Calculated properties

1. Na2Zn2Se3 (C2/c, monoclinic): HSE06 magnetic moment per atom 0.00 μ_B/atom
2. L11 PtCo (R-3m): LDA magnetic moment per atom 1.03 μ_B/atom [observed: PtCo (CuAu type, P4/mmm): saturation moment per atom = 1 μB (0 K, ordered state)]